NbRhSb [F-43m]
functional: r2SCAN
d ln M/d ln V: 0.77
bulk modulus (K): 163 GPa

sapphire (Al2O3), Ti dopant on an Al site complexed with a Ge dopant on an Al site (Ti_Al–Ge_Al)
functional: HSE06
remark: some electrons of Ge_Al–Ti_Al(-3) may be the host's own
binding energy (energy released on pairing) for (Ge_Al-Ti_Al)^{3-} from Ge_Al^{2-} + Ti_Al^{-}: -0.33 eV

Sn7Se5Te2 [R-3m, No. 166]
functional: PBEsol
remark: without LO-TO splitting
maximum zone-center phonon frequency (no LO-TO splitting): 151 cm⁻¹

Mg3PuZr2N6 [C2/m, No. 12]
functional: r2SCAN shifted to the HSE06 gap
static index of refraction (electronic only): 2.85
ion-clamped dielectric constant: 8.11
n(589 nm): 3.30
double refraction at long wavelengths: 0.520
birefringence Δn at 589 nm: 0.925
direct-transition absorption onset at α = 1 × 10⁴ cm⁻¹: 1.81 eV

Cs3BiBr6 [Fm-3m]
functional: LDA
remark: doubtful: it includes the strain energy of another functional's geometry
formation energy from the elements: -1.58 eV per atom

Cu4ZnIn [F-43m]
functional: r2SCAN
shear modulus μ: 31.6 GPa
E-modulus: 87.6 GPa
Poisson ratio (ν): 0.38
volumetric mass density: 8.80 g/cm3
bulk modulus (K): 126 GPa
A_U: 0.20

SiC [P3m1, No. 156]
functional: r2SCAN
r.m.s. amplitude of thermal vibration of Si along the c-axis at T = 298 K: 0.049 Å
rms displacement of Si perpendicular to c at 298 K: 0.049 Å
r.m.s. amplitude of thermal vibration of C along the c-axis at T = 298 K: 0.054 Å
rms displacement of C perpendicular to c at 298 K: 0.054 Å

Y2PdAuGa4 [Amm2, No. 38]
functional: r2SCAN
ħω_p (intraband, unscreened): 3.54 eV
minimum unscreened plasma energy over polarizations: 2.90 eV
lowest plasmon frequency: 13.97 eV
solar-weighted absorptance of an optically thick sample: 44 %
light transmittance τ_v of a 10 nm layer: 22 %
energy width ΔE of the hyperbolic window: 0.00 eV